Calculated properties

r²SCAN run on CrNb6 [C2/m] finished: shortest bond length from Nb to its first coordination sphere = 2.687 Å, maximum distance from Nb to its first-shell neighbors = 3.383 Å